## Y3MgRh2 (Ibam)
DFT-r2SCAN results
volume: 25.1 Å³/atom

## Na2Pd(SeO4)2 (P-1)
DFT-r2SCAN results
highest polar longitudinal frequency: 969 cm-1

## YbAs (Fm-3m)
optB86b-vdW results
formation energy: -1.20 eV/atom
lab value: formation enthalpy -61.8 kcal/mol (NaCl structure)

## Bi₂NiO₆ (P4₂/mnm, no. 136)
r²SCANh results
calculated band gap: 0.47 eV

## CoP3 (Im-3)
DFT-r2SCAN results
reflectance (450 nm): 49 %
reflectance (550 nm): 47 %
reflectance (633 nm): 45 %
reflectance (650 nm): 44 %

## SrLaCoO4 (I4mm), at 600 K
r²SCAN+U results
median free path (heat carriers): 18 nm
median speed (heat carriers): 3.4 km/s
median lifetime (heat carriers): 4.0 ps

## TiAl/ZnTe(001)
r²SCAN with HSE06 band edges results
remark: this method failed a lab check: a barrier's change between two contacts on one III–V crystal; this method failed a lab check: a barrier's change between two nitrides or other such compounds on Si or Ge
electron barrier: 1.30 eV
hole barrier: 0.66 eV

## Cs₄HgP₂ (R3̄m, no. 166), (112̄0) surface, thickness t = 15.3 Å
vdW-DF3-opt2 results
calculated smallest direct gap: 0.287 eV

## Sr₂NbO₃N (Cmcm, no. 63)
DFT-r2SCAN results
elastic constant (C44): 92.7 GPa
elastic constant (C55): 63.9 GPa
elastic constant (C66): 64.4 GPa

## Zr₂₁S₈ (I4/m, no. 87)
DFT-r2SCAN results
elastic constant (C11): 203 GPa
elastic constant (C12): 84.2 GPa
elastic constant (C13): 93.7 GPa
elastic constant (C33): 183 GPa
elastic constant (C44): 61.3 GPa
elastic constant (C66): 60.1 GPa

## RbCuSbCl5 (C2/c)
r²SCAN+rVV10 results
energy above hull: 56 meV/atom
cohesive energy: 3.05 eV/atom
density: 3.26 g/cm³
formation energy with spin-orbit coupling: -1.251 eV/atom

## nitronium nitrate (N₂O₅) (P6₃/mmc, no. 194), at 0.5 gigapascals
AM05 results
calculated band gap: 1.06 eV

## fergusonite YNbO₄, niobium-site tellurium (Te_Nb), 1-in-8 replacement
DD-RSH-CAM results
calculated gap between filled and empty levels: 2.764 eV
net spin moment of the cell: 1 μB
largest spin moment on one atom: 0.228 μB

## NbOBr₃ (P4̄2₁m, no. 113), evaluated at temperature T = 300 K
r²SCAN+rVV10 results
cubic forces at classical thermal displacements percent of harmonic: 18
four phonon percent of heat carrying phonons scattering: 23
tunnelling percent of conductivity: 5

## PaRuV₂O₈ (Cmmm, no. 65)
r²SCAN+U results
calculated least direct gap: 0.42 eV
calculated band gap with spin-orbit coupling: 0.35 eV

## CoCrSe₄ (P2/m, no. 10)
r²SCAN+rVV10 results
resistivity times mean free path along worst axis: 27.5 ×10⁻¹⁶ Ω m²
spin polarisation of current: 21 %